crystal  symmetry  method  result
Y2NiIn  P4/mmm  r²SCAN  unit cell volume 91.32 Å³; number of atoms in the cell 4
Li4CaN2  I41/amd  MACE-MPA-0+D3(BJ) (machine-learned potential)  unit cell volume 341.1 Å³; number of formula units Z 4
Na2ZnSnTe4  I-4  GAM  unit cell volume (16 atoms) 624.9 Å³; volume per atom 39.06 Å³
perovskite CaRhO3  -  r²SCAN  unit cell volume (20 atoms) 225.4 Å³; volume per atom 11.27 Å³
silver indium selenide  C2/m  PET-OMAD-S (machine-learned potential)  unit cell volume 173.3 Å³; number of atoms in the cell 8; volume per atom 21.66 Å³
thallium(I) chloride  Cmcm  GGA-PBE  unit cell volume 263.8 Å³; number of formula units Z 4
Ti3Se2S3Te  P1  rev-vdW-DF2  unit cell volume 191.4 Å³; number of atoms in the cell 9
IrPt3Al6  P3m1  PET-OMat-S (machine-learned potential)  unit cell volume 161.5 Å³; number of formula units Z 1; volume per atom 16.15 Å³